Calculated properties

HfSe in I4_1md, No. 109 by DFT (r2SCAN) => V/N 19.4 Å³/atom
SnSi2 in I-4m2, -2% biaxial strain in the (001) plane by DFT (LDA) => V/N 23.6 Å³/atom